Computed values

CaSn(PO4)2 (space group C2/m); r2SCAN; elastic constant (C44): 67.8 GPa; elastic constant (C55): 52.0 GPa; elastic constant (C66): 45.5 GPa; elastic constant (C15): -25.9 GPa; elastic constant (C25): -19.8 GPa; elastic constant (C35): -14.6 GPa
Pb2O3 (space group Pnma); r2SCAN; elastic constant (C44): 44.4 GPa; elastic constant (C55): 50.4 GPa; elastic constant (C66): 59.7 GPa
BaAu2ZnSn (space group I-4m2); r2SCAN; elastic constant (C11): 104 GPa; elastic constant (C12): 33.3 GPa; elastic constant (C13): 58.4 GPa; elastic constant (C33): 82.2 GPa; elastic constant (C44): 27.9 GPa; elastic constant (C66): 7.1 GPa
Sc3Mn2PdGe3 (space group Amm2); r2SCAN; elastic constant (C44): 71.1 GPa; elastic constant (C55): 83.3 GPa; elastic constant (C66): 76.7 GPa
YScNi2B2C2 (space group P4mm); r2SCAN; elastic constant (C11): 306 GPa; elastic constant (C12): 106 GPa; elastic constant (C13): 113 GPa; elastic constant (C33): 307 GPa; elastic constant (C44): 68.0 GPa; elastic constant (C66): 143 GPa
Mn3Al4 (space group C2/m); r2SCAN; elastic constant (C44): 89.9 GPa; elastic constant (C55): 101 GPa; elastic constant (C66): 56.0 GPa; elastic constant (C15): -10.5 GPa; elastic constant (C25): -6.8 GPa; elastic constant (C35): 27.1 GPa
Sr3MgIr2O9 (space group P-3m1); r2SCAN; elastic constant (C11): 267 GPa; elastic constant (C12): 102 GPa; elastic constant (C13): 107 GPa; elastic constant (C33): 267 GPa; elastic constant (C44): 88.7 GPa; elastic constant (C14): -7.3 GPa
Y3Te2S2 (space group C2/m); r²SCAN+rVV10; elastic constant (C46): 0.8 GPa
CsCl-type GdRh; r2SCAN; elastic constant (C11): 156 GPa; elastic constant (C12): 85.6 GPa; elastic constant (C44): 31.4 GPa
Ni3Sn4 (space group C2/m); r2SCAN; elastic constant (C44): 68.3 GPa; elastic constant (C55): 57.0 GPa; elastic constant (C66): 50.7 GPa; elastic constant (C15): -26.1 GPa; elastic constant (C25): 6.7 GPa; elastic constant (C35): -9.1 GPa
BaAg2In10 (space group Fmmm); r2SCAN; elastic constant (C11): 74.3 GPa; elastic constant (C12): 33.1 GPa; elastic constant (C13): 34.0 GPa; elastic constant (C22): 77.1 GPa; elastic constant (C23): 33.5 GPa; elastic constant (C33): 47.9 GPa
Tb2Ni2Al (space group Immm); r2SCAN; elastic constant (C44): 22.1 GPa; elastic constant (C55): 35.4 GPa; elastic constant (C66): 53.3 GPa
Zr2PdZn3 (space group Fmmm); r2SCAN; elastic constant (C11): 140 GPa; elastic constant (C12): 85.7 GPa; elastic constant (C13): 85.0 GPa; elastic constant (C22): 225 GPa; elastic constant (C23): 80.3 GPa; elastic constant (C33): 230 GPa
PdSe2S2 (space group P-1); r2SCAN; elastic constant (C24): -5.7 GPa; elastic constant (C25): 5.8 GPa; elastic constant (C26): 6.1 GPa; elastic constant (C34): -14.8 GPa; elastic constant (C35): -5.1 GPa; elastic constant (C36): -4.3 GPa
Mg3MnSe4 (space group Pmn2_1); r²SCAN+rVV10; elastic constant (C11): 74.8 GPa; elastic constant (C12): 44.0 GPa; elastic constant (C13): 38.2 GPa; elastic constant (C22): 74.7 GPa; elastic constant (C23): 38.2 GPa; elastic constant (C33): 77.5 GPa
AgCoF6 (space group P-1); r²SCAN+U+rVV10; elastic constant (C44): 28.9 GPa; elastic constant (C55): 43.6 GPa; elastic constant (C66): 24.8 GPa; elastic constant (C14): 15.7 GPa; elastic constant (C15): -5.6 GPa; elastic constant (C16): 6.3 GPa